First-principles data

crystal  symmetry  method  unit cell volume (72 atoms) [Å³]
Cs<sub>3</sub>Ni<sub>2</sub>AsO<sub>2</sub>(AsO<sub>4</sub>)<sub>2</sub>  P1  r²SCAN+U  1328